1. FeGaIrPt (space group F-43m, No. 216): HSE12s (remark: another spin order may be lower) net moment per formula unit 4.99 μB
2. LiNa2Pt3 (space group P63/mmc, No. 194): PBE net moment per formula unit 0.00 μB
3. S2Te4Zr3 (space group P3m1, No. 156): rev-vdW-DF2 net moment per formula unit 0.00 μB
4. KYSiSe4 (space group C2/m): r2SCAN+rVV10 net moment per formula unit 0.00 μB
5. wurtzite BeSe (space group P63mc, No. 186): r2SCAN net moment per formula unit 0.00 μB
6. Sc15Co16Ni17 (space group F-43m): r2SCAN net moment per formula unit 21.41 μB
7. O13Ti10 (space group C2/m, No. 12): r2SCAN+U net moment per formula unit 0.00 μB
8. Cr4GaS8 (space group F-43m, No. 216): r2SCAN net moment per formula unit 11.00 μB
9. Cu3O4Sn (space group C2/m, No. 12): r2SCAN+rVV10 net moment per formula unit 0.00 μB
10. Al6Co2Ni2RhRu (space group Pmm2, No. 25): r2SCAN (remark: another spin order may be lower) net moment per formula unit 1.37 μB
11. Hf2Ti2Mn6BeSi (space group P-3m1): r2SCAN net moment per formula unit 0.00 μB
12. MnNiTe4 (space group P2/m, No. 10): LDA net moment per formula unit 2.57 μB
13. Fe3Ni2Pd3Pt (space group Cm, No. 8): PBEsol (remark: another spin order may be lower) net moment per formula unit 11.35 μB
14. Cu2F12SiSn (space group P-1, No. 2): HSE06 (remark: another spin order may be lower) net moment per formula unit 2.00 μB
15. Ca4N3Zr (space group P21/m, No. 11): r2SCAN net moment per formula unit 0.00 μB
16. CuSnF6 (space group R-3): PBE+U (remark: another spin order may be lower) net moment per formula unit 1.00 μB